{"formula": "VFe3", "sg": "Fmmm", "xc": "SCAN+rVV10", "remark": "doubtful; another spin order may be lower", "net moment [μB/formula unit]": 5.76}
{"formula": "AcS", "sg": "Fm-3m", "xc": "r2SCAN+rVV10", "net moment [μB/formula unit]": 0.00}